Simulation summary

| Formula | Space group | Theory | Result |
|---|---|---|---|
| Ca$_3$La$_6$BC$_2$Sn$_3$ | C2/m, No. 12 | r2SCAN meta-GGA | volume of the conventional unit cell 837.2 Å³; number of atoms in the cell 30 |
| TaVW2 | Imm2 | MS2 | unit cell volume (8 atoms) 123.1 Å³; volume per atom 15.38 Å³ |
| YIr$_2$GaSi | P4/nmm, No. 129 | r2SCAN meta-GGA | unit cell volume 171.1 Å³; number of formula units Z 2; volume per atom 17.11 Å³ |
| Ga$_4$AsSb$_3$ | Pmm2, No. 25 | rMS-RPBEl | conventional cell volume 223.5 Å³; number of formula units Z 1; volume per atom 27.94 Å³ |